Computed values

| Compound | Space group | System | Theory | Bulk modulus [GPa] |
|---|---|---|---|---|
| Y2MgCu3Ge4 | P-4m2 | - | r²SCAN | 96 |
| Chevrel-phase YMo6S8 | - | - | r²SCAN | 95 |
| Mg4RhPd | P4/mmm | - | PBEsol | 67 |
| Zr4Cu4SiGe3As4 | I-42m, No. 121 | - | PET-OMat-S (machine-learned potential) | 118 |
| Al2BiPTe4 | P2/m, No. 10 | - | PET-OMAD-S (machine-learned potential) | 57 |
| V4O9 | Pnma, No. 62 | - | r²SCAN | 119 |
| Y5AgS8 | I-4, No. 82 | - | r²SCAN | 67 |
| indium(III) chloride (InCl3) | C2/m, No. 12 | - | r2SCAN+rVV10 | 17 |
| KNa2YI6 | R3, No. 146 | - | r2SCAN+rVV10 | 15 |
| CoGa2F9 | C2/m, No. 12 | - | r2SCAN+U | 111 |
| La3Pt4Ga2 | C2/m | - | r²SCAN | 95 |
| Pt3In2Bi | Cmcm, No. 63 | - | r²SCAN | 128 |
| Cu4CdZnSn2S8 | P-42m, No. 111 | - | r²SCAN | 74 |
| Ni3Zn | I4/mmm | - | r²SCAN | 192 |
| Zr3Ru6SnGe2 | Immm, No. 71 | - | PBEsol | 222 |
| Si2SnGe | P-4m2, No. 115 | 2/2 SL | r²SCAN | 73 |